1. Na5Er4Si4O16F (I-4): r2SCAN meta-GGA electron Frohlich coupling 2.80, electron polaron binding 167 meV, electron polaron mass 0.88 m_e, hole Frohlich coupling 10.4, mean longitudinal polar phonon 58 meV
2. CaNaAsO4 (Pnma, orthorhombic): r2SCAN meta-GGA electron Frohlich coupling 2.32, electron polaron binding 144 meV, electron polaron mass 0.78 m_e, mean longitudinal polar phonon 60 meV
3. gallium tantalate (Pnc2, orthorhombic): r2SCAN meta-GGA electron Frohlich coupling 2.86, electron polaron binding 234 meV, electron polaron mass 3.1 m_e, hole Frohlich coupling 4.51, hole polaron binding 375 meV, mean longitudinal polar phonon 78 meV
4. orthorhombic holmium aluminate: r2SCAN meta-GGA electron Frohlich coupling 3.38, electron polaron binding 276 meV, hole Frohlich coupling 3.98, hole polaron binding 329 meV, hole polaron mass 6.8 m_e